Simulation summary

Li2CaSi2O6 (space group R-3) by MACE-MPA-0 (machine-learned potential) => cell volume V (hexagonal axes, 33 atoms) 454.8 Å³
magnesium orthotitanate (space group #164) by rigid-ion Morse (force field) => cell volume V 165.1 Å³, number of atoms in the cell 14, volume per atom 11.79 Å³
TaNb5Mo4Rh2 (space group I4/mmm) by r2SCAN+SOC => cell volume V 395.3 Å³, number of formula units Z 2, volume per atom 16.47 Å³
CsI3 (space group R-3m) by r2SCAN+rVV10 => cell volume V (hexagonal axes, Z = 3) 546.4 Å³
Sc₃Mg₃In₂ (space group #47) by r2SCAN => cell volume V (8 atoms) 178.2 Å³
CsSbO2 (space group C2/c) by r2SCAN => cell volume V 385.6 Å³, number of formula units Z 4, volume per atom 24.10 Å³
SrMgRh₂N₂ (space group #123) by SG4 => cell volume V (6 atoms) 94.44 Å³, volume per atom 15.74 Å³
Sr₂TiRuO₆ (space group #124) by PBE => cell volume V 245.0 Å³, number of formula units Z 2